tetragonal NdRhPdP2 (space group #129) by r²SCAN => volume of the conventional unit cell 170.0 Å³, number of formula units Z 2
tetragonal Zr2CN (space group #123) by PBEsol => volume of the conventional unit cell (Z = 3) 146.7 Å³
orthorhombic Pb(HF2)2 (space group #70) by r²SCAN => volume of the conventional unit cell 725.2 Å³, number of atoms in the cell 56, volume per atom 12.95 Å³
monoclinic KPb5ScO12 (space group #8) by r2SCAN+rVV10 => volume of the conventional unit cell 1196 Å³, number of formula units Z 4
tetragonal Cr7Ga (space group #139) by MACE-MPA-0 (machine-learned potential) => volume of the conventional unit cell 194.5 Å³, number of atoms in the cell 16, volume per atom 12.16 Å³
orthorhombic CSi3 (space group #31) by LDA => volume of the conventional unit cell (Z = 2) 114.2 Å³
monoclinic Pb2TiTcO6 (space group #12) by r²SCAN => volume of the conventional unit cell (20 atoms) 248.4 Å³, volume per atom 12.42 Å³
tetragonal Sr2RuSnO6 (space group #127) by PBEsol => volume of the conventional unit cell (Z = 2) 250.9 Å³, volume per atom 12.55 Å³
monoclinic MgB12H9 (space group #12) by r²SCAN => volume of the conventional unit cell (88 atoms) 801.7 Å³
rhombohedral CdScAsS (space group #160) by SevenNet-l3i5 (machine-learned potential) => volume of the conventional unit cell (hexagonal axes, Z = 3) 334.6 Å³
orthorhombic PTaO4 (space group #38) by MACE-MPA-0+D3(BJ) (machine-learned potential) => volume of the conventional unit cell (12 atoms) 199.8 Å³
tetragonal SrLaSe2 (space group #123) by r2SCAN+rVV10 => volume of the conventional unit cell 115.6 Å³, number of formula units Z 1, volume per atom 28.90 Å³
InAgO (space group P-42m) by PBEsol => volume of the conventional unit cell (12 atoms) 236.1 Å³, volume per atom 19.67 Å³
orthorhombic Li3Sc3Pd2PtSi3 (space group #44) by r²SCAN => volume of the conventional unit cell (Z = 2) 354.3 Å³
AuGaO2 (space group P4mm) by PBE+D3(BJ) => volume of the conventional unit cell 52.92 Å³, number of formula units Z 1
Li2CaLuMgGaN4 (space group P21/m) by r²SCAN => volume of the conventional unit cell 232.4 Å³, number of atoms in the cell 20
rhombohedral LaCoO3 by r²SCAN => volume of the conventional unit cell (hexagonal axes, 30 atoms) 330.3 Å³
tetragonal K2PCl5 (space group #107) by r²SCAN => volume of the conventional unit cell 449.7 Å³, number of atoms in the cell 16, volume per atom 28.11 Å³
tetragonal AgGaI4 (space group #112) by r2SCAN+rVV10 => volume of the conventional unit cell 454.8 Å³, number of formula units Z 2, volume per atom 37.90 Å³
cubic Cu2NiSn (space group #225) by AM05 => volume of the conventional unit cell (16 atoms) 212.8 Å³
Hf2ZrNbO8 (space group P-4m2) by r²SCAN => volume of the conventional unit cell (12 atoms) 131.2 Å³, volume per atom 10.93 Å³
orthorhombic Fe3Al2B2 (space group #65) by PBEsol => volume of the conventional unit cell 134.1 Å³, number of atoms in the cell 14
RbNbCl6 (space group R-3) by r²SCAN => volume of the conventional unit cell (hexagonal axes) 673.7 Å³, number of atoms in the cell 24
monoclinic Na2Sc2RuO6 (space group #12) by r²SCAN => volume of the conventional unit cell (22 atoms) 273.5 Å³